Simulation summary

HSE06 gives C5H5Cl2N3 (Iba2, no. 45) a calculated band gap of 3.66 eV.
HSE06 predicts that a (010)-oriented surface of C6H8Cl2O4Pb2 (P2_1/c, no. 14) (terminated by Cl over Pb, from the bulk band edges) has a surface electron affinity of 2.94 eV.
HSE06 predicts that BiCs2LaTe4 (P2/m, no. 10) has a calculated band gap of 1.94 eV.
r²SCAN+rVV10 gives Ta(110) on RuSi(110) (caesium chloride structure) a spacing of 2.05 Å.
r2SCAN predicts that rock-salt AsIn (Fm-3m, no. 225) has a resistivity at 300 K of a square wire 8 nm wide in r2SCAN, with any correction for spin-orbit coupling of 42.5 μΩ cm, a Drude lifetime of the electrons at 300 K of 3.1 fs, a phonon-limited resistivity at 77 K by Ziman's formula in r2SCAN, with any correction for spin-orbit coupling of 7.11 μΩ cm, a plasma energy in r2SCAN of 6.79 eV, a rise of the phonon-limited resistivity with temperature at 300 K in r2SCAN, with any correction for spin-orbit coupling of 0.344 % per K and a ratio of the highest to the lowest resistivity by direction in r2SCAN, with any correction for spin-orbit coupling of 1.00.
r²SCAN+rVV10 gives Al3As5Ba3 (R-3c, no. 167) an electron mass (in the ab plane) of 4.9 m_e and an electron mass (along c) of 2.7 m_e.
r2SCAN predicts that AuCsTe3 (C2/c, no. 15) has a calculated band gap of 0.98 eV.
r²SCAN+rVV10 and r²SCAN predicts that Mo2Se4Te2W (P3m1, no. 156) has a mean longitudinal polar phonon of 31 meV.
HSE06 gives a (010)-oriented surface of AgAu4Cu3Sn4 (C2/m, no. 12) (13.1 Å thick film) a calculated band gap of 0.00 eV.
r²SCAN+rVV10 gives Nb3Se8W (Cm, no. 8) a bulk modulus of 47 GPa.
HSE06+D3 gives beta-O2Te (uniaxial strain ε = +0.8% along [001]) a longest distance from O to its first shell of neighbours of 2.124 Å.
SevenNet-l3i5 (machine-learned potential) predicts that HfNiSi3 (P2/m, no. 10) has an energy of formation of -0.57 eV per atom.
r2SCAN gives PbPd6Th (P4/mmm, no. 123) an interband ε2 (0.5 eV) of 17, an interband ε2 (0.75 eV) of 15, an interband ε2 (1 eV) of 33, an interband ε2 (1.25 eV) of 29, an interband ε2 (1.5 eV) of 30 and an interband ε2 (2 eV) of 24.
r2SCAN predicts that Hf3Pd4Si4 (Immm, no. 71) has an energy of formation of -0.86 eV per atom.
r2SCAN predicts that Mn2Ni9Ga (P4/mmm) has a permittivity at 633 nm (ε1) of -3.2 and a permittivity at 633 nm (ε2) of 30.
r2SCAN gives ordered Pt2Sn0.5Ge0.5 (C2/c, no. 15) a states at the Fermi level of 0.19 per eV per atom.
HSE06 gives O-site N in AgAlO2 (P6_3/mmc, no. 194) a transition level above valence band (0/-1) of 0.93 eV and a transition level below conduction band (0/-1) of 1.92 eV.
r²SCAN+rVV10 predicts that Ga2SiTe (I-42d, no. 122) has a highest phonon frequency of 416 cm-1, a highest longitudinal phonon frequency at gamma of 416 cm-1, a mean phonon frequency of 187 cm-1, a Debye temperature of the mean phonon frequency of 358 K, a widest phonon gap of 101 cm-1 and a zero point energy of 34.7 meV/atom.
HSE06 gives Zn-site Li in CuInS5Zn3 (P1, no. 1) (1a position with (x, y, z) = (0.99, 0.4, 0.79)) a transition level above valence band (0/-1) of 0.14 eV and a transition level below conduction band (0/-1) of 2.04 eV.
r2SCAN predicts that As4GePd (P2_1/c, no. 14) has a states at the Fermi level per eV per atom of its element (Pd 4d) of 0.14, a states at the Fermi level per eV per atom of its element (Ge 4s) of 0.075, a states at the Fermi level per eV per atom of its element (Ge 4p) of 0.052, a states at the Fermi level per eV per atom of its element (As 4s) of 0.023 and a states at the Fermi level per eV per atom of its element (As 4p) of 0.19.
r²SCAN+rVV10 predicts that PaPu2Rb3S6 (C2/m, no. 12) has a sizes of spin moments (with spin-orbit coupling, Pa) of 0.93 μB, a sizes of spin moments (with spin-orbit coupling, Pu) of 4.78 μB and a net spin moment (with spin-orbit coupling) of 11.61 μB per formula unit.
r2SCAN predicts that GaPdZr (P6_3/mmc, no. 194) has a field gradient Vzz (Zr) of -2.02 ×10²¹ V/m², a field gradient's asymmetry (Zr) of 0.02, a quadrupole coupling size (Zr) of 8.58 MHz, a highest NQR line (Zr) of 2.57 MHz, a field gradient Vzz (Pd) of 9.71 ×10²¹ V/m² and a field gradient's asymmetry (Pd) of 0.01.
r2SCAN gives CoIrTi2 (Fm-3m, no. 225) a shear modulus of 86.8 GPa, a Young's modulus of 228 GPa, a Poisson ratio of 0.31, a density of 10.1 g/cm³, a hydrostatic bulk modulus of 202 GPa and a universal anisotropy index of 0.19.
r2SCAN gives As2S3Sc6Se (C2/m, no. 12) a reflectance (450 nm) of 25 %, a reflectance (550 nm) of 23 %, a reflectance (633 nm) of 20 % and a reflectance (650 nm) of 21 %.